Simulation summary

r2SCAN+rVV10 run on Al(111) [Fm3̄m]/HfO₂(011) [Pbca] interface (remark: this method failed a lab check: work of separation) finished: work of separation W_sep = 1.16 J/m²
r2SCAN+U+rVV10 run on CrRb₂Cl₃F (space group Immm, no. 71) finished: electron m* (∥ b) = 2.1 mₑ, electron effective mass along the a axis = 2.8 mₑ, m_e*[001] = 9.8 mₑ
r2SCAN+D3(BJ) run on GaAuSeS (space group C2, no. 5) (remark: doubtful) finished: harmonic mean of the directional hole effective masses = 0.600 mₑ
r2SCAN with HSE06 band edges run on SrSiO₃ (space group P1̄, no. 2), N incorporated on the O sublattice (N_O), 2i, frac. coords. 0.44 0.69 0.86, growth conditions minimizing the defect's E_form finished: energy of defect formation with the Fermi level at the gap centre = 1.45 eV
r2SCAN+rVV10 run on Pu₃K₄SbTe₈ (space group R3̄m, no. 166), 121Sb Mössbauer spectrum finished: Sb isomer shift relative to InSb = -7.13 mm/s, signed quadrupole coupling constant (QCC) of Sb = 1.79 mm/s, EFG tensor eigenvalue V_zz for Sb = -4.08 ×10²¹ V/m², antimony electric field gradient (EFG) asymmetry parameter = 0.00
r2SCAN run on AcHO (space group Pnma), (100) surface finished: surface formation energy = 0.72 J/m²
r2SCAN run on V-Ru-Ir compound VRuIr₂ (space group Ama2, no. 40), 193Ir Mössbauer spectrum finished: average Mössbauer isomer shift (IS) referenced to iridium metal = 1.00 mm/s
r2SCAN run on SrMgSF2 (space group P4mm) finished: first-order pressure coefficient of the electronic gap = 97.1 meV/GPa, calculated change in band gap per unit volumetric strain = -5.70 eV, calculated a_V (lowest direct gap) = -5.70 eV, inverse volume compressibility = 58.7 GPa
r2SCAN run on Sr2Zn4GaSn3 (space group P-4m2) finished: Bader volume averaged over Sr sites = 20.2 Å³, Bader volume averaged over Zn sites = 19.3 Å³, Bader volume averaged over Ga sites = 23.3 Å³, Bader volume averaged over Sn sites = 30.4 Å³
PBE0 run on bixbyite Sc₂O₃, Mg–vacancy complex (Mg_Sc–V_Sc) (remark: Mg_Sc–v_Sc(-4) may not be converged) finished: metastable transition level ε(3-/4-) measured from the VBM = 2.51 eV
r2SCAN run on Ba2SrAg3 (space group P4/mmm) finished: bulk modulus B_0 = 27 GPa
r2SCAN+rVV10 run on SnBaOTe (space group Pnma, no. 62) finished: energy above the convex hull = 44 meV/atom, cohesive energy E_c = 4.53 eV/atom, mass per unit volume = 5.96 g/cm³, spin-orbit-corrected formation energy per atom = -1.767 eV/atom